compound  symmetry  method  enthalpy of formation [eV per atom]
Ag2ScO4  C2/c  DFT-r2SCAN  -1.38